Simulation summary

[r²SCAN+rVV10 with HSE06 band edges] GeSeS (P21/c), S vacancy, in the growth that favours it most: formation energy with Fermi level in mid gap = 0.92 eV
[r²SCAN with HSE06 band edges] Ba3SrSb2O9 (P-1), silicon at the antimony position, site 2i at 0.36 0.69 0.16, in the growth that favours it most: formation energy with Fermi level in mid gap = 1.74 eV